Computed values

Compound & Space group & Functional & Result \\
\hline
NiPS & P2$_{1}$/c, #14 & r2SCAN & ρ × λ (worst axis) 27.8 ×10⁻¹⁶ Ω m²; charge-current spin polarization P$_{j}$ 65 % \\
Zr$_{3}$Se$_{4}$ & P6$_{3}$/m, #176 & r²SCAN+rVV10 & ρ × λ (worst axis) 72.6 ×10⁻¹⁶ Ω m² \\
Bi$_{4}$Ti & P4/mcc, #124 & r²SCAN+rVV10 & ρ × λ (worst axis) 25.4 ×10⁻¹⁶ Ω m² \\
Al$_{2}$Au$_{3}$Mg$_{2}$ & C2/m, #12 & r2SCAN & ρ × λ (worst axis) 11.5 ×10⁻¹⁶ Ω m² \\
ZrTiNi2 & P21/m & r2SCAN & ρ × λ (worst axis) 21.0 ×10⁻¹⁶ Ω m² \\
Ga$_{4}$Ni$_{2}$Ca$_{3}$ & C2/m, #12 & r2SCAN & ρ × λ (worst axis) 39.0 ×10⁻¹⁶ Ω m² \\
Mg2Cu2Zn & Immm & r2SCAN & ρ × λ (worst axis) 13.9 ×10⁻¹⁶ Ω m² \\
Ga$_{2}$Rh$_{4}$Y$_{3}$ & C2/m, #12 & r2SCAN & ρ × λ (worst axis) 23.8 ×10⁻¹⁶ Ω m² \\
Zn$_{4}$Fe$_{3}$ & I4/mmm, #139 & r2SCAN & ρ × λ (worst axis) 15.8 ×10⁻¹⁶ Ω m²; charge-current spin polarization P$_{j}$ 70 % \\
MoPd6Cu & P4/mmm & r2SCAN & ρ × λ (worst axis) 29.3 ×10⁻¹⁶ Ω m² \\
Ni$_{14}$FeTa & P4/mmm, #123 & r2SCAN & ρ × λ (worst axis) 15.3 ×10⁻¹⁶ Ω m²; charge-current spin polarization P$_{j}$ 47 % \\
CoTaHf & Fmmm, #69 & r2SCAN & ρ × λ (worst axis) 23.0 ×10⁻¹⁶ Ω m² \\
BaSn2Bi & Cm & r²SCAN+rVV10 & ρ × λ (worst axis) 42.0 ×10⁻¹⁶ Ω m² \\
Zn$_{3}$Au$_{9}$La & C2/m, #12 & r2SCAN & ρ × λ (worst axis) 17.0 ×10⁻¹⁶ Ω m² \\
Co$_{6}$FeZr$_{2}$ & C2/m, #12 & r2SCAN & ρ × λ (worst axis) 19.2 ×10⁻¹⁶ Ω m²; charge-current spin polarization P$_{j}$ 49 % \\
AuSbPo & C2/c, #15 & r²SCAN+rVV10 & ρ × λ (worst axis) 775 ×10⁻¹⁶ Ω m² \\
Cu7Ag & Cmmm & r2SCAN & ρ × λ (worst axis) 7.38 ×10⁻¹⁶ Ω m² \\
Au$_{2}$AgRhBa$_{8}$ & P2/m, #10 & r2SCAN & ρ × λ (worst axis) 50.0 ×10⁻¹⁶ Ω m² \\
GaAu$_{4}$Mg$_{3}$ & P4/mmm, #123 & r2SCAN & ρ × λ (worst axis) 11.9 ×10⁻¹⁶ Ω m² \\
Ba2Pt2Al & R-3m & r²SCAN+rVV10 & ρ × λ (worst axis) 63.1 ×10⁻¹⁶ Ω m²; charge-current spin polarization P$_{j}$ 8 % \\
Zn$_{9}$Ag$_{2}$Sc$_{3}$ & Immm, #71 & r2SCAN & ρ × λ (worst axis) 22.3 ×10⁻¹⁶ Ω m² \\
Al$_{2}$Au$_{2}$Ba$_{3}$ & Immm, #71 & r2SCAN & ρ × λ (worst axis) 46.1 ×10⁻¹⁶ Ω m² \\
Au4InSnSb2 & I4/mmm & r2SCAN & ρ × λ (worst axis) 10.6 ×10⁻¹⁶ Ω m² \\
MnPd7 & Cmmm & r2SCAN & ρ × λ (worst axis) 12.2 ×10⁻¹⁶ Ω m²; charge-current spin polarization P$_{j}$ 44 % \\
Al$_{5}$Co$_{6}$Si & Cmmm, #65 & r2SCAN & ρ × λ (worst axis) 38.2 ×10⁻¹⁶ Ω m² \\
Mg3NbRh4 & I4/mmm & r2SCAN & ρ × λ (worst axis) 19.6 ×10⁻¹⁶ Ω m² \\
Al$_{3}$NiMg$_{3}$Si$_{2}$ & P-62m, #189 & r2SCAN & ρ × λ (worst axis) 28.7 ×10⁻¹⁶ Ω m² \\
Au$_{3}$PtLa$_{4}$ & Pmm2, #25 & r2SCAN & ρ × λ (worst axis) 15.9 ×10⁻¹⁶ Ω m² \\
SrFeRhGe2 & I-4m2 & r2SCAN & ρ × λ (worst axis) 55.5 ×10⁻¹⁶ Ω m² \\
Al$_{2}$MnSc$_{8}$ & Immm, #71 & r2SCAN & ρ × λ (worst axis) 49.9 ×10⁻¹⁶ Ω m²; charge-current spin polarization P$_{j}$ 18 % \\
Pd$_{9}$CrV$_{2}$ & P4/mmm, #123 & r2SCAN & ρ × λ (worst axis) 20.0 ×10⁻¹⁶ Ω m² \\
MgNi6As4 & P-6m2 & r2SCAN & ρ × λ (worst axis) 17.2 ×10⁻¹⁶ Ω m² \\